## Ba3Pd2Ga3 [Cmcm, #63]
DFT-r2SCAN results
volume of the unit cell (32 atoms): 888.0 Å³

## Na3Ag2AuC6 [C2/m]
DFT-PBEsol results
volume of the unit cell (Z = 2): 433.4 Å³

## Co3Ga2Al [P4/mmm, #123]
DFT-PBEsol results
volume of the unit cell: 68.28 Å³
number of formula units Z: 1

## YLaNi4Ga2 [P-6m2, #187]
DFT-PBEsol results
volume of the unit cell: 134.2 Å³
number of formula units Z: 1
volume per atom: 16.77 Å³